Simulation summary

[HSE03] Rh [P63/mmc]: calculated band gap = 0.00 eV; vs experimental value: Rh (phase not stated): band gap 0 eV (a metal, no gap)
[PBEsol] Ag2CuGa2 intermetallic [C2/m]: DOS near EF (about ±0.2 eV) = 0.295 states/eV per atom
[r2SCAN+U] KCoPO4·H2O [Pc]: elastic tensor component C46 = 2.3 GPa
[r2SCAN] AuNiO2 [P63/mmc]: V/N = 11.4 Å³ per atom
[r2SCAN+rVV10] C26H22N4O4 [P-1]: E_f = -0.12 eV per atom
[r2SCAN+rVV10] KLiBaBr4 [P21/m]: average K Bader charge = 0.85 e, average Li Bader charge = 0.89 e, average Ba Bader charge = 1.58 e, average Br Bader charge = -0.83 e
[HSE06 + SOC] iridium phosphide (IrP2) [P21/c], conduction-band electrons: maximum power factor divided by relaxation time at 300 K = 4.1 ×10¹⁰ W/(m K² s), maximum power factor divided by relaxation time at 600 K = 11 ×10¹⁰ W/(m K² s), maximum power factor divided by relaxation time at 900 K = 22 ×10¹⁰ W/(m K² s)
[r2SCAN] sodium zinc antimonide (NaZnSb) [P4/nmm]: ε2 at 3 eV excluding the intraband (Drude) term = 15, ε2 at 5 eV excluding the intraband (Drude) term = 10